Computed values

C₄H₇BrClNS₂ in Cc | HSE06+D3 | conventional cell volume 849.6 Å³ | number of atoms in the cell 64
C₂₈H₃₀O₂S₂ in P1̄ | HSE06+D3(BJ) (remark: doubtful: the cell isn't fully relaxed) | volume of the unit cell 586.8 Å³ | number of atoms in the cell 62
half-Heusler ZrPdGe | MS2 (remark: doubtful: the cell isn't fully relaxed) | conventional cell volume 227.5 Å³ | number of atoms in the cell 12
CdZn4S2Te3 in R3m | Stillinger-Weber (force field) | conventional cell volume (hexagonal axes) 776.8 Å³ | number of atoms in the cell 30
FeB₂ in Pnma | r2SCAN | unit cell volume 84.96 Å³ | number of formula units Z 4
CaHfN₂ in R3̄m | r2SCANh | volume of the conventional unit cell (hexagonal axes, 12 atoms) 155.0 Å³
C16 Zr₂Ni | RPBE | unit-cell volume 227.0 Å³ | number of formula units Z 4
TiP-type HfAs | LAK | unit-cell volume (8 atoms) 161.5 Å³
NbSSe in P3m1 | r2SCAN+D3(BJ) | unit cell volume (Z = 4) 250.6 Å³
C₂₀H₂₀CdN₂O₈ in P1̄ | r2SCAN+rVV10 | volume of the conventional unit cell (51 atoms) 466.7 Å³
GeSi₃ in P2/m | PBEsol | unit-cell volume 164.9 Å³ | number of formula units Z 2
Mn7C in R-3 | r2SCAN | unit-cell volume (hexagonal axes, 24 atoms) 308.6 Å³